orthorhombic calcium fluoride by r²SCAN → electrons per atom (filled shells, F 2p) 5.8, band centre from the valence band top (filled shells, F 2p) -1.14 eV
FePa(PO₄)₂ (P1̄) by r²SCAN+U → electrons per atom (filled shells, P 3p) 1.0, band centre from the valence band top (filled shells, P 3p) -7.70 eV, electrons per atom (filled shells, O 2p) 5.0, band centre from the valence band top (filled shells, O 2p) -5.44 eV
C13H13NO2 (P-1) by r²SCAN+rVV10 → electrons per atom (filled shells, N 2p) 3.6, band centre from the valence band top (filled shells, N 2p) -3.25 eV
Ca₂AgF₆ (P1̄) by r²SCAN → electrons per atom (filled shells, Ag 4d) 9.3, band centre from the valence band top (filled shells, Ag 4d) -2.11 eV, electrons per atom (filled shells, F 2p) 5.7, band centre from the valence band top (filled shells, F 2p) -2.62 eV
SrMg₂RhGa (P4/mmm) by r²SCAN → electrons per atom (filled shells, Rh 4d) 8.8, band centre from the Fermi level (filled shells, Rh 4d) -2.75 eV, electrons per atom (filled shells, Ga 4s) 1.5, band centre from the Fermi level (filled shells, Ga 4s) -6.23 eV, electrons per atom (filled shells, Ga 4p) 2.9, band centre from the Fermi level (filled shells, Ga 4p) -2.19 eV
Zr₃NiIr₂Ga₂Al (Amm2) by r²SCAN → electrons per atom (filled shells, Zr 4d) 3.0, band centre from the Fermi level (filled shells, Zr 4d) -2.79 eV, electrons per atom (filled shells, Ni 3d) 8.9, band centre from the Fermi level (filled shells, Ni 3d) -2.19 eV, electrons per atom (filled shells, Ir 5d) 8.0, band centre from the Fermi level (filled shells, Ir 5d) -3.25 eV
Sc3B5O12 (Pmna) by r²SCAN → electrons per atom (filled shells, Sc 3d) 1.1, band centre from the valence band top (filled shells, Sc 3d) -2.97 eV, electrons per atom (filled shells, B 2p) 1.0, band centre from the valence band top (filled shells, B 2p) -5.63 eV, electrons per atom (filled shells, O 2p) 4.9, band centre from the valence band top (filled shells, O 2p) -3.27 eV
BiAuSe (P3m1) by r²SCAN+rVV10 → electrons per atom (filled shells, Bi 6s) 1.9, band centre from the Fermi level (filled shells, Bi 6s) -11.08 eV, electrons per atom (filled shells, Bi 6p) 2.8, band centre from the Fermi level (filled shells, Bi 6p) -3.75 eV, electrons per atom (filled shells, Au 5d) 9.5, band centre from the Fermi level (filled shells, Au 5d) -4.88 eV
Pd₃BiP (Pnma) by r²SCAN → electrons per atom (filled shells, Pd 4d) 9.2, band centre from the Fermi level (filled shells, Pd 4d) -3.27 eV, electrons per atom (filled shells, Bi 6s) 1.9, band centre from the Fermi level (filled shells, Bi 6s) -10.84 eV, electrons per atom (filled shells, Bi 6p) 3.0, band centre from the Fermi level (filled shells, Bi 6p) -3.48 eV
BaSr₂Mg₂In₂ (R3̄m) by r²SCAN → electrons per atom (filled shells, Ba 5p) 6.0, band centre from the Fermi level (filled shells, Ba 5p) -14.18 eV, electrons per atom (filled shells, In 5s) 1.6, band centre from the Fermi level (filled shells, In 5s) -5.20 eV, electrons per atom (filled shells, In 5p) 3.9, band centre from the Fermi level (filled shells, In 5p) -1.07 eV
Sr2HfVO6 (C2/m) by r²SCAN+U → electrons per atom (filled shells, Hf 5d) 1.8, band centre from the valence band top (filled shells, Hf 5d) -4.29 eV, electrons per atom (filled shells, V 3d) 2.9, band centre from the valence band top (filled shells, V 3d) -3.61 eV, electrons per atom (filled shells, O 2p) 5.1, band centre from the valence band top (filled shells, O 2p) -3.32 eV
Sc(ClO₄)₂(OH)·H₂O (P2₁/c) by r²SCAN+rVV10 → electrons per atom (filled shells, O 2p) 4.7, band centre from the valence band top (filled shells, O 2p) -2.86 eV